Computed values

When LiMgP$_{7}$ [P2$_{1}$3] is calculated with r2SCAN+rVV10, the magnetization M is 0.00 Bohr magnetons per atom.
We ran r2SCAN+rVV10 on CrSb$_{2}$S$_{4}$Br [C2/m] and found that its magnetization M is 0.00 Bohr magnetons per atom.
When TiNi$_{7}$ [P$\bar{6}$m2] is calculated with r2SCAN, the magnetization M is 0.30 Bohr magnetons per atom.
We ran r2SCAN on Zr$_{2}$Cr$_{3}$Si$_{5}$ [P4/mnc] and found that its magnetization M is 0.00 Bohr magnetons per atom.
We ran r2SCAN+rVV10 on Rb3Sc2USe6 [C2/m] and found that its magnetization M is 0.25 Bohr magnetons per atom.
When Ca$_{2}$AgPuO$_{6}$ [C2/m] is calculated with r2SCAN, the magnetization M is 0.00 Bohr magnetons per atom.
When layered LiCrO2 [R-3m] (+0.8% uniaxial strain along [0001]) is calculated with r2SCAN (remark: not the ground state), the magnetization M is 0.75 Bohr magnetons per atom.
We ran HSE06+D3 on FeInIrS$_{5}$ [P2/m] and found that its magnetization M is 0.00 Bohr magnetons per atom.
When Hf$_{4}$CO [P2$_{1}$/c] is calculated with r2SCAN, the magnetization M is 0.00 Bohr magnetons per atom.
When K$_{2}$CuP$_{4}$O$_{12}$ [Cc] is calculated with r2SCAN+U, the magnetization M is 0.05 Bohr magnetons per atom.
When ZrTi$_{5}$V$_{2}$Mn$_{4}$C$_{2}$ [I$\bar{4}$m2] is calculated with r2SCAN, the magnetization M is 0.32 Bohr magnetons per atom.
When ZrCo$_{3}$P$_{2}$ [C2/m] is calculated with r2SCAN, the magnetization M is 0.13 Bohr magnetons per atom.